First-principles data

Within r2SCAN meta-GGA, Zr6IrCu5 in Cmmm, #65 is found to have a net magnetization of 0.16 μB/atom.